Formula & Space group & Method & Result \\
\hline
Sr₂N₂S & C2/c & r2SCAN & elastic constant (C11) 92.1 GPa; elastic constant (C12) 41.4 GPa; elastic constant (C13) 37.0 GPa; elastic constant (C22) 86.4 GPa; elastic constant (C23) 29.2 GPa; elastic constant (C33) 100 GPa \\
AlIr₃Y₂Si₄ & P4̄m2 & r2SCAN & elastic constant (C11) 220 GPa; elastic constant (C12) 118 GPa; elastic constant (C13) 144 GPa; elastic constant (C33) 259 GPa; elastic constant (C44) 63.5 GPa; elastic constant (C66) 33.1 GPa \\